Calculated properties

We ran r2SCAN on La2AlCrS6 [P21/c] and found that its energy above hull (E_hull) is 51 meV atom⁻¹, its cohesive energy E_c is 5.08 eV per atom and its density ρ is 4.42 g/cm^3.
When K2SiF6 (Fm-3m) is measured, the density is 2.665 g/cm³ (hieratite). When hieratite (K2SiF6) is calculated with r2SCAN, the energy above hull (E_hull) is 0.0 meV atom⁻¹, the cohesive energy E_c is 4.71 eV per atom and the density ρ is 2.81 g/cm^3.